Calculated properties

HSE06 gives Cs$_6$GaBAs$_4$ [No. 5] (remark: doubtful: it includes the strain energy of another functional's geometry) an energy relative to the composition-weighted average of Cs$_3$BAs$_2$ and Cs$_3$GaAs$_2$ in their C2/c forms of 8.279 meV per atom.